Calculations on Rb3Y2PuTe6 (space group C2/m, No. 12) with r2SCAN+rVV10 yield an electron mass (along a) of 7.7 m_e and an electron mass (along b) of 14 m_e.